crystal  space group  system  functional  remark  result
Na3HoSc2Se6  C2/m  -  DFT-r2SCAN  4f levels left out  energy above the ground-state hull 5 meV atom⁻¹; calculated density 4.65 g cm⁻³
intermetallic Fe$_4$Rh$_5$Zn  P4/mmm  -  LAK  doubtful: it includes the strain energy of another functional's geometry  ΔE$_f$ -0.39 eV/atom
Cu$_2$Sb$_2$S$_5$  C2/m  -  r2SCAN+rVV10  -  C$_{11}$ 32.5 GPa; C$_{12}$ 23.0 GPa; C$_{13}$ 22.9 GPa; C$_{22}$ 84.2 GPa; C$_{23}$ 51.6 GPa; C$_{33}$ 95.8 GPa
calcium palladium fluoride (CaPdF$_6$)  P-31c  -  r2SCAN + SOC  -  energy separation of the spin-split valence bands 0.00 meV; linear-in-k valence-band spin-splitting parameter 0.00 eV Å; conduction-electron spin splitting 0.00 meV; CB spin-splitting coefficient α 0.00 eV Å
SnSi$_5$C$_6$  P-4m2  -  HLE17  doubtful  hole effective mass (harmonic mean over directions) 0.826 m_0
intermetallic Ba$_2$Pt$_4$AuSn$_3$  P-4m2  -  DFT-r2SCAN  -  unscreened Drude plasma energy 4.28 eV; lowest bare plasma energy over all polarisations 2.71 eV; lowest plasmon energy 11.45 eV; −ε′/ε″ (633 nm) 0.32; percentage of solar radiation absorbed by an opaque slab 40 %; luminous transmittance T$_{lum}$ for a 10 nm thin film 36 %
P6/mmm LaZn5(0001) on Fm-3m NaCl(100)  -  -  r2SCAN+rVV10 with HSE06 band edges  this method failed a lab check: a barrier's change between two metals on one substrate  electron Schottky barrier 1.87 eV; hole Schottky barrier 4.82 eV
Ca6SeS5  C2/m  -  DFT-r2SCAN  -  shortest Ca–S bond length 2.82 Å; shortest Ca–Se bond length 2.91 Å
Hf$_{0.42}$Ti$_{0.24}$Si$_{0.19}$Al$_{0.15}$O$_{1.93}$ glass  -  -  r2SCAN+rVV10  a learned potential made the glass  mass density (ρ) 5.931 g cm⁻³; Young's modulus 121.199 GPa; average number of nearest neighbors per cation 5.429; mean nearest-neighbour bond distance 1.957 Å; formation energy per atom (E$_{form}$) -3.386 eV/atom
intermetallic TiRh$_4$Zn$_3$  I4/mmm  -  DFT-r2SCAN  -  titanium 3d occupation number per atom 2.7; occupied Ti 3d band center relative to the Fermi level -2.67 eV; rhodium 4d occupation number per atom 8.6; occupied Rh 4d band center relative to the Fermi level -2.42 eV; zinc 3d occupation number per atom 10; occupied Zn 3d band center relative to the Fermi level -6.92 eV
vanadium nickel boride (VNiB)  P-62m  -  DFT-r2SCAN  -  bulk modulus 277 GPa
intermetallic CuZn$_3$  Pmmn  -  DFT-r2SCAN  -  color coordinate L* 80; a* value -6; CIELAB b* (+ yellow, − blue) -9; C* value in CIELAB color space 11
La8RuAl2  C2/m  -  DFT-r2SCAN  -  V/N 30.4 Å³ per atom
intermetallic ScIrGa$_4$Al  P4/mmm  -  DFT-r2SCAN  -  shortest Ir–Ga bond length 2.52 Å; shortest Ga–Al bond length 2.87 Å; shortest Sc–Ga bond length 2.87 Å
bismuth ruthenium oxide (Bi$_2$RuO$_5$)  P2$_1$/c  -  DFT-r2SCAN  -  crystal binding energy relative to isolated atoms 4.29 eV/atom; calculated density 8.44 g cm⁻³; formation energy per atom including spin-orbit coupling -1.046 eV/atom
MoSe$_2$F  R-3m  -  DFT-HSE06  doubtful: the cell's symmetry or starting geometry may have kept it from a lower structure  density of states within about 0.4 eV of the Fermi energy 0.425 states/eV per atom
Al$_4$CdP$_4$Se  R3m  -  DFT-r2SCAN  -  highest polar longitudinal optical phonon frequency 480 cm⁻¹
sodium zinc tin selenide (Na$_2$ZnSnSe$_4$)  I-42m  at 2 GPa  DFT-r2SCAN  -  hole effective mass (harmonic mean over directions) 0.608 m_0
intermetallic Cu$_5$Au$_5$Sn$_2$  P2  at 10 GPa  DFT-PBEsol  -  V/N 14.6 Å³ per atom
strontium manganese tin oxide (Sr$_4$MnSnO$_8$)  P4/mmm  nitrogen-on-oxygen substitution (next to 1 Sn), 1 in 16  DFT-r2SCAN  not the ground state; doubtful  spin polarisation in the vicinity of the Fermi level 93.53 %
InBa$_2$O$_3$F  P4/nmm  -  DFT-r2SCAN  -  bandgap pressure coefficient α$_P$ 59.8 meV/GPa; theoretical bandgap volume deformation potential α$_V$ -5.40 eV; theoretical slope of the minimum direct gap vs. ln(V/V$_0$) -7.40 eV; bulk modulus −V(∂P/∂V) 90.3 GPa
Cd4ZnSTe4  R3m  -1% biaxial strain in the (11-20) plane  PET-MAD-S 1.6 (machine-learned potential)  -  lowest Γ-point phonon frequency excluding acoustic modes (imaginary reported as negative) 19.08 cm⁻¹
cesium lithium aluminum chloride (Cs$_2$LiAlCl$_6$)  Fm-3m  -  vdW-DF-cx  -  lowest Γ-point phonon frequency excluding acoustic modes (imaginary reported as negative) 63.38 cm⁻¹
baddeleyite (ZrO$_2$)  -  nitrogen–silicon defect pair ($\mathrm{N_{O}}$–$\mathrm{Si_{Zr}}$)  PBE0  N_O–Si_Zr(+4) has rearranged away from the named sites  association energy (isolated defects minus complex) for $\mathrm{N_{O}}^{••••}$ + $\mathrm{Si_{Zr}}^{×}$ → ($\mathrm{N_{O}}$-$\mathrm{Si_{Zr}}$)$^{••••}$ 2.23 eV